First-principles data

With r2SCAN, we obtain for a BaMg4Zn(101) slab (space group Pmma) (Ba termination above Mg and, on the other side, Mg termination above Ba) an average surface energy of 0.69 J/m^2 and an average isotropic surface stress (positive = tensile) of 0.5 N/m.
With r2SCAN, we obtain for a HfZr3Ru4(0001) slab (space group R-3m) (a half-occupied layer of Ru termination above Zr, Ru and Hf and, on the other side, a half-occupied layer of Ru termination above Zr, Ru, Zr, Ru and Hf) an average surface energy of 2.56 J/m^2 and an average isotropic surface stress (positive = tensile) of 2.8 N/m.
With r2SCAN, we obtain for a C14 ZrAl2(10-11) slab (2 Al termination above Al and, on the other side, Zr termination above ZrAl) an average surface energy of 1.83 J/m^2 and an average isotropic surface stress (positive = tensile) of 2.4 N/m.
Calculations on a TaFe2(0001) slab (space group P6_3/mmc) (Ta termination above Fe and, on the other side, 3 Fe termination above Ta) with r2SCAN yield an average surface energy of 2.89 J/m^2 and an average isotropic surface stress (positive = tensile) of 2.1 N/m.
With r2SCAN+rVV10, we obtain for a SnGe3Te4(01-12) slab (space group R3m) (a half-occupied layer of Te termination above Ge and, on the other side, a half-occupied layer of Te termination above 2 Ge) an average surface energy of 0.53 J/m^2 and an average isotropic surface stress (positive = tensile) of 0.7 N/m.
Calculations on a BiInTe2(10-11) slab (space group R3m) (Te termination above In and, on the other side, Te termination above Bi) with r2SCAN+rVV10 yield an average surface energy of 0.44 J/m^2 and an average isotropic surface stress (positive = tensile) of 0.5 N/m.
Calculations on a Ba2In3Sn(20-1) slab (space group Cm) (Ba termination above In and Sn and, on the other side, Ba termination above In and In) with r2SCAN yield an average surface energy of 0.47 J/m^2 and an average isotropic surface stress (positive = tensile) of 1.1 N/m.
With r2SCAN, we obtain for a FeSi2(001) slab (space group Cmce) (Fe termination above 2 Si and, on the other side, 2 Si termination above 2 Fe) an average surface energy of 2.35 J/m^2 and an average isotropic surface stress (positive = tensile) of 1.1 N/m.
Calculations on a V4WMo3(011) slab (space group Pmmm) (VW termination above VMo and, on the other side, VMo termination above VMo and VMo) with r2SCAN yield an average surface energy of 3.30 J/m^2 and an average isotropic surface stress (positive = tensile) of 2.5 N/m.
With r2SCAN+rVV10, we obtain for the (110) surface of Cu2HgSnTe2S2 (space group C2) (ending in half a plane of Hg over Te and, on the other side, ending in half a plane of Hg over S) an average surface energy of 0.51 J/m^2 and an average isotropic surface stress (positive = tensile) of 0.0 N/m.
Calculations on a Be2Ge2AsP3(001) slab (space group C2) (As termination above Be and, on the other side, Be termination above P) with r2SCAN yield an average surface energy of 1.31 J/m^2 and an average isotropic surface stress (positive = tensile) of 1.6 N/m.
With r2SCAN, we obtain for the (100) surface of CuCo4GaS8 (space group F-43m) (ending in half a plane of Cu over 2 S) an average surface energy of 0.76 J/m^2, an energy of filled surface states above the top of the valence band of 0.28 eV, an unoccupied surface-state depth (Ec − Ess) of 0.13 eV and an average isotropic surface stress (positive = tensile) of 0.2 N/m.
With r2SCAN, we obtain for a Ca5InAl2(101) slab (space group I4/mcm) (a half-occupied layer of Ca termination above In and, on the other side, a half-occupied layer of Ca termination above Al, Ca and Ca) an average surface energy of 0.77 J/m^2 and an average isotropic surface stress (positive = tensile) of 0.0 N/m.
With r2SCAN, we obtain for a Sc2Rh5P2(101) slab (space group P4/mmm) (a half-occupied layer of Rh termination above Sc, P, 2 Rh and ScRh and, on the other side, P termination above a half-occupied layer of Rh and ScRh) an average surface energy of 2.12 J/m^2 and an average isotropic surface stress (positive = tensile) of 1.5 N/m.
Calculations on a Sc16O15(10-11) slab (space group R-3m) (a half-occupied layer of Sc termination above a half-occupied layer of O, 4 Sc, 4 O, 4 Sc and 4 O and, on the other side, a half-occupied layer of O termination above a half-occupied layer of Sc and 3 O) with r2SCAN yield an average surface energy of 1.31 J/m^2 and an average isotropic surface stress (positive = tensile) of 1.1 N/m.
Calculations on a B2 CuZn(111) slab (Zn termination above Cu and, on the other side, Cu termination above Zn) with r2SCAN yield an average surface energy of 1.65 J/m^2 and an average isotropic surface stress (positive = tensile) of 1.2 N/m.